- Mn(BH4)2 (manganese borohydride) (#118): r²SCAN average atomic basin volume of manganese from Bader analysis 12.3 Å³, average atomic basin volume of boron from Bader analysis 3.7 Å³, average atomic basin volume of hydrogen from Bader analysis 8.9 Å³